Calculated properties

At the DFT-r2SCAN level, Cd3 Mg1 Te4 (Pmm2) shows a cell volume of 279.0 Å³ and a number of atoms in the cell of 8. At the PET-OMat-S (machine-learned potential) level, Ca2 Sr1 Zn1 (P4/mmm) shows a cell volume of 144.2 Å³ and a number of atoms in the cell of 4. At the HISS level, Al1 In5 Sb6 (P3m1) shows a cell volume (Z = 1) of 401.3 Å³. According to DFT-PBEsol, Cd5 Se3 Te4 Zn2 (R3m) has a cell volume (hexagonal axes) of 1251 Å³, a number of atoms in the cell of 42 and a volume per atom of 29.78 Å³. According to r²SCAN+rVV10, Br8 Pb2 Pu1 Tl1 (P2/m) has a cell volume (Z = 1) of 440.6 Å³ and a volume per atom of 36.72 Å³. At the DFT-PBEsol level, Al2 La1 Ni4 (I4/mmm) shows a cell volume (Z = 2) of 198.2 Å³. According to DFT (LDA), CsK2OCl (P4/mbm) has a cell volume of 270.9 Å³ and a number of formula units Z of 2. At the DFT-HSE06 level, La1 Ni1 (R-3m) shows a cell volume (hexagonal axes) of 317.2 Å³ and a number of atoms in the cell of 12.